{"formula": "CaCoIr", "sg": "Imma", "xc": "r2SCAN meta-GGA", "real part of the dielectric function at 633 nm": -3.1, "imaginary relative permittivity (2nk) at 633 nm": 24}
{"formula": "AgZn11Ga17", "sg": "Cm", "xc": "r2SCAN meta-GGA", "principal component of the electric field gradient at the silver site [×10²¹ V/m²]": -2.35, "(Vxx − Vyy)/Vzz at the Ag site": 0.44}